We ran DFT-r2SCAN on CN2NbTa2 (Pm) (+3% shear deformation between [100] and [010]) and found that its lowest q = 0 optical phonon frequency ν_opt (minus sign if imaginary) is 131.0 1/cm.
When H7In6O14Sn (P1) is calculated with DFT-r2SCAN, the volumetric mass density is 6.08 g/cc, the energy relative to competing phases is 30 meV/atom, the E_coh is 4.16 eV per atom and the total DOS at the Fermi energy is 0.04 per eV per atom.
When Y4Cu2AuSb8 (yttrium copper gold antimonide) (I-42m) is calculated with DFT-r2SCAN, the intraband plasma frequency is 4.69 eV, the root-mean-square Fermi velocity is 7.91 ×10⁵ m/s, the product of resistivity and mean free path is 19.9 ×10⁻¹⁶ Ω m², the lowest Drude plasma frequency is 2.74 eV, the plasma frequency along the direction where it is highest is 5.40 eV and the ρλ product along the best axis is 16.1 ×10⁻¹⁶ Ω m².
When NaTlF2 (sodium thallium fluoride) (P4/nmm) is calculated with r2SCAN+rVV10, the density-of-states mass of conduction electrons is 0.67 mₑ, the NC (300 K) is 1.4e+19 cm⁻³, the energy difference between the first and second conduction bands is 2.55 eV, the effective hole mass is 1.1 mₑ, the density-of-states mass md* for holes is 8.3 mₑ and the effective density of states in the valence band at 300 K is 6e+20 cm⁻³.